DFT results

## Ni₃Pd (Cmmm, #65)
PET-OMat-S (machine-learned potential) results
unit cell volume (Z = 2): 97.65 Å³

## AlGaInP₃ (Cm, #8)
DFT (PBE) results
conventional cell volume: 542.5 Å³
number of formula units Z: 4

## AsTeU (P4/nmm, #129)
r2SCAN meta-GGA results
unit cell volume (6 atoms): 156.9 Å³

## PtGe₂ (platinum digermanide) (Pnnm, #58)
DFT (PBE) results
conventional cell volume: 109.3 Å³
number of formula units Z: 2
volume per atom: 18.21 Å³

## As₃P₃Sr₂ (Cm, #8)
DFT (PBEsol) results
unit-cell volume: 365.0 Å³
number of formula units Z: 2

## B8 magnesium telluride
DFT (PBEsol) results
cell volume V: 103.1 Å³
number of atoms in the cell: 4

## AlAu₂Ti₂Tl (P4̄m2, #115)
r²SCAN+rVV10 results
volume of the unit cell: 118.7 Å³
number of formula units Z: 1

## Pr8CoV3O16(AsO4)4 (Cm)
r2SCAN meta-GGA results
cell volume V: 1406 Å³
number of atoms in the cell: 96
volume per atom: 14.65 Å³

## Al₂Ga₂NP₃ (R3m, #160)
PET-OMat-S (machine-learned potential) results
unit cell volume (hexagonal axes): 436.6 Å³
number of atoms in the cell: 24

## PbSnO₃ (lead metastannate) (R3m, #160)
HSE06 hybrid DFT results
unit-cell volume (hexagonal axes): 206.9 Å³
number of formula units Z: 3

## Mg2MnWN4 (Pmn21)
HSE06 hybrid DFT results
unit cell volume: 207.0 Å³
number of atoms in the cell: 16

## BeCd2Te3 (P3m1)
r2SCAN meta-GGA results
unit cell volume: 185.7 Å³
number of atoms in the cell: 6

## L12 GaPt₃
DFT (PBEsol) results
unit-cell volume (4 atoms): 58.86 Å³
volume per atom: 14.72 Å³

## Cu₂YZn₃ (P6/mmm, #191)
DFT-LDA results
volume of the conventional unit cell: 89.00 Å³
number of atoms in the cell: 6

## HfS₈SnW₂ (C2/m, #12)
DFT (PBE) results
cell volume V (Z = 2): 532.1 Å³

## Ir₂LaNb₂ (Fmmm, #69)
MACE-MPA-0 (machine-learned potential) results
unit-cell volume: 425.7 Å³
number of atoms in the cell: 20

## HfMn₄Ti₆Zr (I4/mmm, #139)
CHGNet 0.3.0 (machine-learned potential) results
unit cell volume: 374.0 Å³
number of formula units Z: 2

## In₂LiZn (R3̄m, #166)
r2SCAN meta-GGA results
cell volume (hexagonal axes): 249.3 Å³
number of formula units Z: 3
volume per atom: 20.78 Å³

## chalcopyrite cadmium tin diarsenide (I4̄2d, #122)
DFT (PBEsol) results
cell volume V: 448.4 Å³
number of atoms in the cell: 16

## Cd₃HgTe₆Zn₂ (P3m1, #156)
Stillinger-Weber (force field) results
cell volume: 382.8 Å³
number of formula units Z: 1

## Au3Cu8 (C2/m)
DFT (PBEsol) results
unit cell volume (22 atoms): 285.3 Å³
volume per atom: 12.97 Å³

## GeS₂ (germanium disulphide) (P4₂/nmc, #137)
rev-vdW-DF2 results
unit cell volume: 133.8 Å³
number of atoms in the cell: 6

## GeS₄Sn₃ (R3, #146)
r²SCAN+rVV10 results
cell volume V (hexagonal axes): 614.4 Å³
number of formula units Z: 3
volume per atom: 25.60 Å³

## MnNiTaTi (F4̄3m, #216)
OFR2 results
unit cell volume (Z = 4): 216.5 Å³

## GeHfSe₈Si₂ (P3m1, #156)
r2SCAN meta-GGA results
volume of the unit cell (12 atoms): 588.0 Å³

## ScAu3Al2 (P63/mmc)
r2SCAN meta-GGA results
unit cell volume: 210.8 Å³
number of atoms in the cell: 12

## Ag4ZnGa2 (Immm)
r2SCAN meta-GGA results
cell volume V (Z = 2): 236.3 Å³

## FeTe (Fm-3m)
rev-vdW-DF2 results
remark: not the ground state
cell volume: 157.5 Å³
number of formula units Z: 4

## Fe3GeTe2 (P63/mmc)
r²SCAN+D3(BJ) results
cell volume V (12 atoms): 233.0 Å³

## CeFe₃Si₂ (P6/mmm, #191)
r2SCAN meta-GGA results
unit-cell volume (6 atoms): 88.08 Å³
volume per atom: 14.68 Å³

## huntite-type terbium gallium borate
HSE06 hybrid DFT results
unit-cell volume (hexagonal axes, Z = 3): 576.6 Å³
volume per atom: 9.610 Å³

## Co₃Cu₃Pt₂ (P4mm, #99)
DFT (PBEsol) results
volume of the unit cell (8 atoms): 96.51 Å³